Simulation summary

1. SrB4S7 in Pmn21, temperature: 300: HSE06 hybrid DFT c-axis κ<sub>l</sub> at T = 300 K obtained by solving the BTE at the HSE06 level 5.60 W/(m K)
2. sulvanite-type TaCu<sub>3</sub>S<sub>4</sub> in No. 215, temperature: 300: HSE06 hybrid DFT c-axis κ<sub>l</sub> at T = 300 K obtained by solving the BTE at the HSE06 level 4.95 W/(m K)